Calculations on ScRuIn2 (Cmcm) with r2SCAN meta-GGA yield a reflectance at a wavelength of 450 nm of 53 %, a reflectance at a wavelength of 550 nm of 53 %, a reflectance at a wavelength of 633 nm of 52 % and a reflectance at a wavelength of 650 nm of 52 %. With r2SCAN meta-GGA, we obtain for HfSnY (#129) a Hf–Sn nearest-neighbor distance of 3.07 Å and an Y–Sn nearest-neighbor distance of 3.14 Å. Calculations on MnFeTi2O6 (P1) with r2SCAN+U yield an AFM ordering temperature (T$_{N}$) of 27 K, a mean-field ordering temperature of 72 K, a Weiss temperature of -35 K, a spin-wave bandwidth of 11 meV and a largest spin-wave velocity of 2.5 km s⁻¹. Calculations on AgAlTeS (Cc) (at 300 K) with r2SCAN+rVV10 yield a single-grain lattice thermal conductivity κ$_{l}$ (a axis, 100 nm grain) of 0.77 W/m-K, a b-axis κ$_{ph}$ within one 100 nm crystallite of 0.63 W/m-K and a κ$_{L}$ along c in a single 100 nm grain of 0.95 W/m-K. Calculations on MoSe$_{2}$Te$_{4}$W$_{2}$ (#156) with HSE06 hybrid DFT yield a computed min. direct gap of 0.73 eV, a computed E$_{g}$^SOC of 0.40 eV and a computed SOC-corrected minimum direct gap of 0.40 eV. With B3PW91, we obtain for As$_{2}$CoHfY (#186) (remark: doubtful) a computed largest gap near E$_{F}$ of 0.628 eV and a computed ε(lowest unoccupied) − ε(highest occupied) of 0.628 eV. Calculations on AlCaIrTi (#216) with PET-OMat-S (machine-learned potential) yield a lowest optical phonon frequency at Γ (imaginary shown as negative) of 137.3 cm-1. With r2SCAN meta-GGA, we obtain for AuGa$_{3}$La$_{2}$Pt$_{4}$ (#115) a width of the hyperbolic region of 0.00 eV and a mean imaginary dielectric constant ε₂ due to interband transitions at wavelengths of 800 to 2500 nm of 45. Calculations on AlBa$_{6}$Zn$_{2}$ (#71) with r2SCAN meta-GGA yield a Ba 5d projected DOS at the Fermi level (states/eV per Ba atom) of 0.76, a Zn 3d projected DOS at the Fermi level (states/eV per Zn atom) of 0.005 and an Al 3p projected DOS at the Fermi level (states/eV per Al atom) of 1.15. Calculations on Fe$_{5}$Ti$_{3}$ (#123) with r2SCAN meta-GGA yield a smallest iron–iron separation d$_{min}$ of 2.49 Å and a Ti–Fe nearest-neighbor distance of 2.58 Å. Calculations on Rb2SeCl6 (Fm-3m) with r2SCAN+rVV10 yield a constant-volume specific heat (Cv, 298 K) of 0.463 kJ/(kg K). With r2SCAN+rVV10, we obtain for NpTe$_{6}$Tl$_{9}$ (#87) an E$_{f}$ of -0.52 eV per atom. Calculations on MnSe (#38) with r2SCAN meta-GGA yield a mean Bader basin volume V$_{Bader}$ of Mn of 13.7 Å^3 and a mean Bader basin volume V$_{Bader}$ of Se of 33.9 Å^3. With DFT-LDA, we obtain for AuCuSn (#44) (remark: doubtful: it relaxed to a cell whose proportions differ from the given one's by over 8%) a density of states within about 0.4 eV of the Fermi energy of 0.274 states/eV per atom. With r2SCAN+SOC, we obtain for ordered Ba$_{0.8}$Ca$_{0.2}$H$_{2}$ (#166) a magnitude of the valence-band spin splitting of 0.00 meV, a valence-band spin-splitting constant of 0.00 eV Å, a conduction band spin-splitting energy of 0.00 meV and a spin-splitting coefficient α for conduction electrons of 0.00 eV Å. With r2SCAN+SOC, we obtain for Al$_{2}$Se$_{5}$ (#12) a relaxation-time-normalized electrical conductivity of the undoped crystal along its most conductive axis at 900 K of 0.0016 ×10¹⁸ per Ω m s, a σ$_{2}$/τ (undoped, 900 K) of 0.00036 ×10¹⁸ per Ω m s and a smallest principal value of intrinsic σ/τ at 900 K of 0.00018 ×10¹⁸ per Ω m s.